Calculated properties

Q: What does r²SCAN+U give for CaCrP4O12 (C2/c, no. 15)?
A: The net magnetic moment is 4.00 μB/formula unit.

Q: What does LDA give for Sr2MnFeO6 (P4/mmm, no. 123) (remark: other calculations of this phase find no net moment)?
A: The net magnetic moment is 6.23 μB/formula unit.

Q: What does r2SCAN give for Lu3O4Cl (Cm, no. 8)?
A: The net magnetic moment is 0.00 μB/formula unit.

Task: estimate the r2SCAN result for Li3ScU2Se6 (C2/m, no. 12).
Answer: net magnetic moment 6.0 μB/formula unit

Q: What does r²SCAN+rVV10 give for PbGd2I2 (P-3m1, no. 164)?
A: The net magnetic moment is 0.00 μB/formula unit.

Q: What does PBE give for Tl4Te3S8 (R32, no. 155)?
A: The net magnetic moment is 0.00 μB/formula unit.

Q: What does PBE give for In2TiO5 (Imm2)?
A: The net magnetic moment is 0.00 μB/formula unit.

Task: estimate the PBEsol result for AcSi2 (P6/mmm, no. 191).
Answer: net magnetic moment 0.00 μB/formula unit

Task: estimate the PBE+U result for Gd3NCl6 (P-1, no. 2).
Answer: net magnetic moment 0.00 μB/formula unit

Q: What does r2SCAN give for Co2TeO3Cl2 (P21/m, no. 11) (remark: other calculations of this phase find no net moment)?
A: The net magnetic moment is 6.0 μB/formula unit.

Task: estimate the r2SCAN result for Pt5ZnAl2 (Pbam, no. 55).
Answer: net magnetic moment 0.00 μB/formula unit

Q: What does r2SCAN give for Fe5Ni2 (I4/mmm, no. 139)?
A: The net magnetic moment is 15.3 μB/formula unit.

Task: estimate the r²SCAN+rVV10 result for 3R-CaGe2.
Answer: net magnetic moment 0.00 μB/formula unit

Q: What does LDA give for HfMo2TiO8 (P2/m) (remark: another spin order may be lower)?
A: The net magnetic moment is 3.88 μB/formula unit.

Task: estimate the BEEF-vdW result for CaPdCoP2 (F222) (remark: another spin order may be lower).
Answer: net magnetic moment 1.25 μB/formula unit

Q: What does PW91 give for InCo (Pm-3m, no. 221)?
A: The net magnetic moment is 0.41 μB/formula unit.